Calculated properties

[r2SCAN] MnNi2Pd9 (P4/mmm): volume of the unit cell (12 atoms) = 171.4 Å³
[HSE06] SrGa2S4 (I422): unit cell volume = 335.0 Å³, number of formula units Z = 2, volume per atom = 23.93 Å³
[SCAN] Ag-Pd-Sn compound AgPd₂Sn (F4̄3m, No. 216): cell volume V (16 atoms) = 265.8 Å³
[r2SCAN0] half-Heusler TiNiPb (F4̄3m, No. 216): cell volume = 209.8 Å³, number of atoms in the cell = 12
[r2SCAN] HfTaC2 (P4/mmm): unit cell volume = 46.84 Å³, number of atoms in the cell = 4
[r2SCAN] Pd₃Se₄ (palladium selenide) (C2/m, No. 12): conventional cell volume = 276.2 Å³, number of atoms in the cell = 14
[r2SCAN] Pt₇Sb (platinum antimonide) (Fm3̄m, No. 225): cell volume = 509.1 Å³, number of atoms in the cell = 32
[MACE-MPA-0 (machine-learned potential)] Sr2MgWO6 (Fm-3m): unit cell volume = 517.7 Å³, number of atoms in the cell = 40, volume per atom = 12.94 Å³
[r2SCAN] half-Heusler ScPdBi (F4̄3m, No. 216): cell volume V = 270.7 Å³, number of atoms in the cell = 12
[PBEsol] ScAl₆BN₈ (P3m1, No. 156): unit-cell volume (16 atoms) = 165.8 Å³
[SevenNet-l3i5 (machine-learned potential)] YScTa2O8 (P2): volume of the unit cell = 151.0 Å³, number of formula units Z = 1
[r2SCAN+rVV10] LiBr3·2H2O (P1): cell volume = 166.0 Å³, number of formula units Z = 1, volume per atom = 16.60 Å³
[PBE+D3(BJ)] HfTaSi₂O₈ (C2/m, No. 12): unit cell volume = 298.1 Å³, number of formula units Z = 2, volume per atom = 12.42 Å³
[r2SCAN] Ta-Nb-Ir-Al compound Ta₂NbIr₃Al₃ (Amm2, No. 38): cell volume V = 280.3 Å³, number of formula units Z = 2
[PBEsol] B2 FeCo (Pm3̄m, No. 221): unit-cell volume (2 atoms) = 21.98 Å³, volume per atom = 10.99 Å³
[r2SCAN] Ba₂SrMgS₄ (barium strontium magnesium sulfide) (P2/m, No. 10): cell volume = 221.3 Å³, number of formula units Z = 1
[r2SCAN] Ba₂TcO₅ (barium technetium oxide) (Pnma, No. 62): unit-cell volume = 483.5 Å³, number of formula units Z = 4
[PBEsol] Sn₃Hf₃C₄Ge₂ (Pmm2, No. 25): cell volume = 230.1 Å³, number of formula units Z = 1
[r2SCAN] V₅PdSb₃ (vanadium palladium antimonide) (P6₃/mcm, No. 193): unit cell volume = 311.4 Å³, number of formula units Z = 2
[HSE06] FeMoSe₄ (iron molybdenum selenide) (P2/c, No. 13): unit cell volume (12 atoms) = 214.1 Å³
[r2SCAN] Pd₅HgSe (palladium mercury selenide) (P4/mmm, No. 123): volume of the unit cell = 116.0 Å³, number of formula units Z = 1, volume per atom = 16.57 Å³
[HSE06] CsKScInO₄ (P1̄, No. 2): cell volume V (Z = 2) = 247.8 Å³, volume per atom = 15.49 Å³
[r2SCAN] LaNi2 (I41/amd): volume of the unit cell = 228.2 Å³, number of atoms in the cell = 12, volume per atom = 19.02 Å³
[LDA] La3LuSe6 (Pnnm): cell volume (Z = 4) = 1020 Å³, volume per atom = 25.51 Å³
[rev-vdW-DF2] GaAlNBi (Pmn2₁, No. 31): unit cell volume (Z = 2) = 159.3 Å³
[PET-MAD-S 1.6 (machine-learned potential)] Au-Zn-Mg compound Au₈Zn₂Mg (C2/m, No. 12): unit cell volume (22 atoms) = 373.9 Å³, volume per atom = 16.99 Å³
[PET-OMat-S (machine-learned potential)] ZrO₂ (zirconium oxide) (P4₂/nmc, No. 137): unit cell volume = 69.35 Å³, number of formula units Z = 2
[rVV10] C5H5N3Te (P-1): volume of the unit cell (Z = 2) = 337.3 Å³
[r2SCAN+rVV10] Eu₃Ge₂As₄ (P2₁/c, No. 14): volume of the conventional unit cell = 911.2 Å³, number of atoms in the cell = 36, volume per atom = 25.31 Å³
[r2SCAN] TlBa₂RuO₆ (thallium barium ruthenium oxide) (C2/m, No. 12): cell volume V = 290.2 Å³, number of atoms in the cell = 20
[PBE] ordered TiGe₀.₅Si₁.₅ (C2, No. 5): unit-cell volume = 176.3 Å³, number of atoms in the cell = 12, volume per atom = 14.69 Å³
[r2SCAN] HP-Bi2O3 (P31c): conventional cell volume (20 atoms) = 321.0 Å³